Computed values

- In5Ru4Fe (P4/mmm): HSE06 (remark: another spin order may be lower) total spin moment 3.23 μB per formula unit
- strontium iodate (P2_1): PBE magnetic moment per formula unit 0.00 μB
- Mn2GeBr6 (C2/m): rMS-RPBEl (remark: another spin order may be lower) magnetic moment 10.00 μB/formula unit
- NiIrFeV (Pmmm): HLE17 (remark: doubtful) total spin moment per formula unit 1.26 μB
- Sc5Co4Ni (P4/mmm): PBEsol total magnetization per formula unit 0.39 μ_B
- Fe2AsSb (Amm2): PBE (remark: another spin order may be lower) total magnetization per formula unit 2.08 μ_B
- Ni(C4H6N8)(N3)2 (P-1): r2SCAN (remark: the magnetic order is undecided) magnetic moment 2.0 μB/formula unit
- Pd6C (C2/m): r2SCAN total magnetic moment 0.00 μB per formula unit
- Sr3GeS (Pnma): r2SCAN magnetic moment 0.00 μB per formula unit
- Co2LaGeN (Cmcm): LDA (remark: other calculations of this phase find no net moment) total spin moment 0.90 μB/formula unit
- RbCl (Pm-3m): HSE06 magnetic moment 0.00 μB/formula unit
- GeSi2N4 (P2_1/m): r2SCAN+rVV10 total spin moment 0.00 μB/formula unit